{"compound": "orthorhombic dysprosium gallium germanide Dy₂GaGe₂", "space_group": "Immm, orthorhombic", "method": "r2SCAN meta-GGA", "ρ [g cm⁻³]": 8.44, "DOS at the Fermi level [per eV per atom]": 0.448}
{"compound": "hexagonal sodium niobium sulfide NaNbS₂", "space_group": "P6₃/mmc, hexagonal", "method": "PET-OMAD-S (machine-learned potential)", "bulk modulus [GPa]": 77}